Computed values

potassium cyanate (Ima2) was studied in r2SCAN+rVV10, where its largest coupling of a longitudinal thickness vibration equals 1.0 %, its largest longitudinal piezoelectric strain coefficient equals 3.8 pC/N, its largest longitudinal piezoelectric stress coefficient equals 0.15 C/m², its largest longitudinal piezoelectric voltage coefficient equals 88.2 mV m/N, its hydrostatic piezoelectric coefficient equals 2.0 pC/N and its largest piezoelectric shear coefficient equals 6.6 pC/N.